PBEsol+D3(BJ) predicts that the zinc tin nitride ZnSnN$_2$ (P$\bar{6}$m2, no. 187) has a unit cell volume of 56.77 Å³, a number of atoms in the cell of 4 and a volume per atom of 14.19 Å³. PET-OMat-S (machine-learned potential) predicts that intermetallic TaNbAl$_6$ (P4/mmm, no. 123) has a unit cell volume of 135.2 Å³, a number of formula units Z of 1 and a volume per atom of 16.91 Å³. GGA-PBEsol gives Ta (Im-3m) a unit cell volume of 35.39 Å³ and a number of atoms in the cell of 2. rVV10 predicts that TiVMoSnS8 (P2/m) has a unit cell volume (Z = 1) of 242.8 Å³. r²SCAN+U gives ordered Ba$_{0.75}$Ca$_{0.25}$CrP$_2$O$_8$ (C2, no. 5) a unit cell volume (96 atoms) of 1241 Å³. GGA-PBE predicts that Cd$_4$Se$_3$S (P$\bar{4}$3m, no. 215) has a unit cell volume of 230.8 Å³ and a number of formula units Z of 1. r²SCAN+U gives the potassium cobalt chromium fluoride KCoCrF$_6$ (F$\bar{4}$3m, no. 216) a unit cell volume of 493.6 Å³, a number of formula units Z of 4 and a volume per atom of 13.71 Å³. r²SCAN gives intermetallic AuCu$_5$ (P$\bar{6}$2m, no. 189) a unit cell volume of 75.35 Å³ and a number of formula units Z of 1. r²SCAN+rVV10 gives intermetallic Rh$_5$Bi$_8$ (P$\bar{1}$, no. 2) a unit cell volume (Z = 1) of 310.4 Å³ and a volume per atom of 23.88 Å³. MACE-MPA-0 (machine-learned potential) predicts that HgGaS2Cl (P2/m) has a unit cell volume (5 atoms) of 124.7 Å³. PET-OMat-S (machine-learned potential) gives the nickel tin antimonide Ni$_2$SnSb (P$\bar{6}$m2, no. 187) a unit cell volume of 69.44 Å³, a number of atoms in the cell of 4 and a volume per atom of 17.36 Å³. PET-OMat-S (machine-learned potential) predicts that YbNi2As2 (I4/mmm) has a unit cell volume (10 atoms) of 158.0 Å³. r²SCAN+rVV10 gives Sn2I3Br (Pmn21) a unit cell volume of 444.7 Å³ and a number of formula units Z of 2. PET-OMat-S (machine-learned potential) predicts that Si$_{11}$C (Cm, no. 8) has a unit cell volume (24 atoms) of 443.5 Å³. GGA-PBEsol predicts that TiPtSi2 (P21/m) has a unit cell volume of 122.3 Å³ and a number of atoms in the cell of 8. SevenNet-l3i5 (machine-learned potential) gives the calcium zirconium oxide Ca$_2$Zr$_3$O$_8$ (C2/m, no. 12) a unit cell volume (26 atoms) of 383.7 Å³. r²SCAN+rVV10 predicts that BaLi$_2$GeSe$_4$ (I$\bar{4}$2m, no. 121) has a unit cell volume of 406.2 Å³ and a number of formula units Z of 2. r²SCAN gives Zn$_2$NCl (Pna2$_1$, no. 33) a unit cell volume of 269.8 Å³ and a number of formula units Z of 4. GGA-PBEsol predicts that intermetallic Mg$_3$Zr$_4$ (I4/mmm, no. 139) has a unit cell volume (14 atoms) of 311.9 Å³. GGA-PBEsol predicts that TiNiPb (Cmcm) has a unit cell volume of 194.7 Å³, a number of formula units Z of 4 and a volume per atom of 16.22 Å³. r²SCAN gives ordered Ba$_{0.5}$Ca$_{0.5}$Se$_{0.5}$Te$_{0.5}$ (R3m, no. 160) a unit cell volume (hexagonal axes, 12 atoms) of 414.4 Å³. r²SCAN predicts that intermetallic SrAuZn$_2$Ga (I4mm, no. 107) has a unit cell volume (10 atoms) of 207.0 Å³. DFT-LDA gives ordered Mg$_{0.25}$Cd$_{0.25}$Zn$_{0.5}$Te (R3m, no. 160) a unit cell volume (hexagonal axes) of 725.3 Å³, a number of atoms in the cell of 24 and a volume per atom of 30.22 Å³. r²SCAN gives the titanium vanadium tungsten silicide TiV$_9$W$_2$Si$_4$ (P$\bar{4}$m2, no. 115) a unit cell volume (16 atoms) of 213.6 Å³.